Simulation summary

With r2SCAN, for the best-conducting or the mean polarisation, we obtain for Ho3TlN (Pm-3m) an interband onset energy (interband ε₂ = 1, best-conducting or average polarisation) of 0.97 eV and a lowest plasmon excitation energy (polarization-averaged or polarized along the best-conducting direction) of 0.73 eV.
Calculations on V2CrFe (Fm-3m) with r2SCAN+SOC yield a calculated E_g of 0.00 eV.
With r2SCAN with HSE06 band edges, we obtain for interstitial H in BaInGaF6 (P3m1) a (+1/-1) transition level above the valence band of 2.23 eV and a (+1/-1) transition level below the conduction band of 2.58 eV.
Calculations on the Rh7In3(10-2) surface (P21/m) with RPBE yield an O adsorption energy (RPBE) of 0.70 eV, a *CO adsorption energy ΔE from RPBE of -1.76 eV and a RPBE adsorption energy of O relative to that of CO of 2.45 eV.